Simulation summary

At the GGA-PBEsol level, La3BiAl2O9 (P4/mmm) shows a volume of the unit cell (15 atoms) of 192.6 Å³.
According to AM05, V2Ni2PtPd (Pmm2) has a volume of the unit cell of 75.05 Å³ and a number of atoms in the cell of 6.
At the GFN1-xTB (tight binding) level, Ge3Sn11 (R3m) shows a volume of the unit cell (hexagonal axes, 42 atoms) of 1329 Å³.
According to r2SCAN+rVV10, PbBaGeI4 (P2/m) has a volume of the unit cell (14 atoms) of 651.8 Å³.
According to RPBE, monoclinic VAg3O4 has a volume of the unit cell of 572.5 Å³ and a number of formula units Z of 4.
At the r²SCAN level, MoKF4 (Immm) shows a volume of the unit cell of 391.9 Å³, a number of atoms in the cell of 24 and a volume per atom of 16.33 Å³.
At the optPBE-vdW level, ordered MgSe0.25S0.25Te0.5 (Aem2) shows a volume of the unit cell of 938.2 Å³, a number of atoms in the cell of 32 and a volume per atom of 29.32 Å³.
According to revPBE+D3, GdIr2 (Fd-3m) has a volume of the unit cell (Z = 8) of 421.7 Å³.
According to GGA-PBE, AlCo3 (Pm-3m) has a volume of the unit cell (4 atoms) of 45.62 Å³ and a volume per atom of 11.41 Å³.
At the r2SCAN+rVV10 level, Bi3LaTe6 (R3m) shows a volume of the unit cell (hexagonal axes) of 1083 Å³, a number of formula units Z of 3 and a volume per atom of 36.11 Å³.
At the HSE level, PbSi4C5 (Imm2) shows a volume of the unit cell of 230.0 Å³ and a number of formula units Z of 2.
At the SG4 level, ordered In0.5Ga0.5As0.25Sb0.75 (Pmm2) shows a volume of the unit cell (8 atoms) of 238.6 Å³.
According to PET-MAD-S 1.6 (machine-learned potential), Mo3Ti (Immm) has a volume of the unit cell of 126.7 Å³ and a number of formula units Z of 2.
At the r²SCAN level, GaMn3Zr2 (P6_3/mmc) shows a volume of the unit cell of 204.0 Å³ and a number of atoms in the cell of 12.
At the PET-OMat-S (machine-learned potential) level, AuNiPdSn (P3m1) shows a volume of the unit cell of 74.49 Å³ and a number of atoms in the cell of 4.
According to r²SCAN, SnRh3 (Pm-3m) has a volume of the unit cell (Z = 1) of 60.40 Å³.